Calculated properties

Formula & Functional & Result \\
\hline
Pnma GeSe(001) on F-43m BN(110) & r2SCAN+rVV10 with HSE06 band edges & VBO (GeSe − BN) 2.44 eV; CBO (GeSe − BN) -2.02 eV \\
rhombohedral La$_4$Ti$_3$O$_{12}$(0001) with a rhombohedral KLaTe$_2$(0001) overlayer & r2SCAN+rVV10 with HSE06 band edges & VBO (KLaTe$_2$ − La$_4$Ti$_3$O$_{12}$) 2.30 eV; CBO (KLaTe$_2$ − La$_4$Ti$_3$O$_{12}$) -0.239 eV \\
cubic CdSe(110) with a cubic Lu$_2$O$_3$(110) overlayer & r2SCAN+rVV10 with HSE06 band edges & VBO (Lu$_2$O$_3$ − CdSe) -1.33 eV; CBO (Lu$_2$O$_3$ − CdSe) 3.00 eV \\
post-perovskite CaPtO$_3$(011) with a zinc-blende AlSb(100) overlayer & r2SCAN+rVV10 with HSE06 band edges & VBO (AlSb − CaPtO$_3$) 1.48 eV; CBO (AlSb − CaPtO$_3$) -0.0775 eV \\